First-principles data

DFT (r2SCAN) predicts that tetragonal ZnPdYSi₂ (I4̄m2) has a volume of the conventional unit cell of 168.0 Å³ and a number of atoms in the cell of 10.
SCAN predicts that tetragonal CuPt₂ (I4/mmm) has a volume of the conventional unit cell of 81.96 Å³ and a number of formula units Z of 2.
DFT (r2SCAN) predicts that monoclinic AlYSr₂O₅ (P2₁/m) has a volume of the conventional unit cell of 264.1 Å³, a number of formula units Z of 2 and a volume per atom of 14.67 Å³.
DFT (r2SCAN) predicts that orthorhombic Al₂BeSiO₆ (Pnma) has a volume of the conventional unit cell (Z = 4) of 320.4 Å³.